Simulation summary

According to r²SCAN with spin–orbit coupling, cobalt silicide (Co3Si) (P63/mmc) has an orbital moments (spins along c, Co) of 0.035 μB and an orbital moments (spins along a, Co) of 0.064 μB.
According to r²SCAN with spin–orbit coupling, Ti5VFe4 (P4/mmm) has an orbital moments (spins along c, V) of -0.019 μB and an orbital moments (spins along a, V) of -0.019 μB.
At the r²SCAN with spin–orbit coupling level, hafnium vanadium selenide (HfVSe4) (C2/m) shows an orbital moments (spins along b, Hf) of -0.002 μB and an orbital moments (spins along b, V) of -0.017 μB.
According to r²SCAN with spin–orbit coupling, MnPtAu2 (I4/mmm) has an orbital moments (spins along a, Mn) of 0.010 μB.
According to r²SCAN with spin–orbit coupling, VFeZn2 (I4/mmm) has an orbital moments (spins along c, V) of -0.028 μB and an orbital moments (spins along a, V) of -0.025 μB.
At the r²SCAN with spin–orbit coupling level, TiV3N4 (Pm-3m) shows an orbital moments (spins along [111], V) of -0.022 μB and an orbital moments (spins along [1 −1 0], V) of -0.019 μB.
At the r²SCAN with spin–orbit coupling level, NbMoCo6 (P-6m2) shows an orbital moments (spins along c, Nb) of -0.006 μB and an orbital moments (spins along a, Nb) of -0.004 μB.
At the r²SCAN with spin–orbit coupling level, AgMn(SeO4)2 (C2/m) shows an orbital moments (spins along [0 1 −0.07], Mn) of -0.019 μB.
According to r²SCAN with spin–orbit coupling, Fe2Ni8Cu intermetallic (C2/m) has an orbital moments (spins along b, Cu) of 0.005 μB.
According to r²SCAN with spin–orbit coupling, Sc8CoCu2 intermetallic (C2/m) has an orbital moments (spins along b, Co) of 0.040 μB.
According to r²SCAN with spin–orbit coupling, Co4RhAl5 intermetallic (P4/mmm) has an orbital moments (spins along a, Rh) of 0.005 μB.
At the r²SCAN with spin–orbit coupling level, Co2RuIr2 intermetallic (P-3m1) shows an orbital moments (spins along c, Co) of 0.094 μB and an orbital moments (spins along a, Co) of 0.082 μB.
At the r²SCAN with spin–orbit coupling level, Co2Pd5Pt5 (C2/m) shows an orbital moments (spins along b, Co) of 0.085 μB.
At the r²SCAN with spin–orbit coupling level, scandium cobalt silicide (ScCo4Si2) (P42/mnm) shows an orbital moments (spins along c, Co) of 0.067 μB and an orbital moments (spins along a, Co) of 0.054 μB.
According to r²SCAN with spin–orbit coupling, Ni2RuCu intermetallic (P4/mmm) has an orbital moments (spins along c, Ni) of 0.023 μB and an orbital moments (spins along a, Ni) of 0.026 μB.
According to r²SCAN with spin–orbit coupling, ordered Zr0.5Ti0.5Ta (F-43m) has an orbital moments (spins along a, Ti) of -0.059 μB.
According to r²SCAN with spin–orbit coupling, Ti3Co2Au intermetallic (P4/mmm) has an orbital moments (spins along c, Co) of 0.042 μB, an orbital moments (spins along c, Au) of 0.007 μB and an orbital moments (spins along a, Co) of 0.041 μB.
According to r²SCAN with spin–orbit coupling, chromium manganese cobalt silicide (CrMnCoSi) (F-43m) has an orbital moments (spins along a, Cr) of -0.012 μB, an orbital moments (spins along a, Mn) of 0.016 μB and an orbital moments (spins along a, Co) of 0.034 μB.
At the r²SCAN with spin–orbit coupling level, ordered V3In0.5Ga0.5 (Pm-3) shows an orbital moments (spins along [111], V) of -0.022 μB and an orbital moments (spins along [2 −1 −1], V) of -0.025 μB.
According to r²SCAN with spin–orbit coupling, manganese nitride (Mn8N) (I4/mmm) has an orbital moments (spins along c, N) of -0.002 μB and an orbital moments (spins along a, N) of 0.001 μB.
According to r²SCAN with spin–orbit coupling, TiMnSb (Pnma) has an orbital moments (spins along a, Ti) of -0.023 μB.
According to r²SCAN with spin–orbit coupling, silver nickel titanium sulfide (AgNiTiS3) (P21/m) has an orbital moments (spins along b, Ag) of 0.003 μB, an orbital moments (spins along b, Ni) of 0.049 μB and an orbital moments (spins along b, Ti) of -0.005 μB.
At the r²SCAN with spin–orbit coupling level, FeRuPtAl intermetallic (F-43m) shows an orbital moments (spins along a, Fe) of 0.034 μB and an orbital moments (spins along a, Pt) of 0.066 μB.
At the r²SCAN with spin–orbit coupling level, Co2ZnGa2 intermetallic (P4/mbm) shows an orbital moments (spins along c, Co) of 0.044 μB and an orbital moments (spins along a, Co) of 0.036 μB.